According to PBEsol, Ga₂Tl₂TeSe₃ (Fmm2) has a mean atomic volume of 26.5 Å3/atom. According to r2SCAN, CsCl-type CaPd has a mean atomic volume of 21.5 Å3/atom. According to r2SCAN, CuTeCl (Cmcm) has a density ρ of 4.86 g/cc, an E_hull (compound itself excluded from the hull) of 91 meV per atom and an atomization energy per atom of 2.84 eV/atom. At the r2SCAN level, (H₃O)Na₃(SO₄)₂·H₂O (P1) (NSP calculation) shows a density ρ of 1.87 g/cc and an atomization energy per atom of 4.00 eV/atom. At the r2SCAN+rVV10 level, TiAg₃LiSe₄ (P-43m) shows a density ρ of 5.14 g/cc and an atomization energy per atom of 3.66 eV/atom. According to DD-r2SCANH with spin-orbit coupling, ZrOSe (P213) has a calculated band gap of 2.95 eV. According to the Bethe-Salpeter equation (on r2SCAN's bands), Sc2Br5Cl (Cm) has a BSE binding energy of the lowest singlet exciton of 0.971 eV, an energy offset ΔE of the lowest optically bright exciton from the lowest singlet state of 133 meV and an energy of the lowest singlet exciton relative to the lowest triplet of 59.8 meV. At the r2SCAN level, GdNa₃Cs₂O₄ (Ibam) shows a mean atomic volume of 20.6 Å3/atom.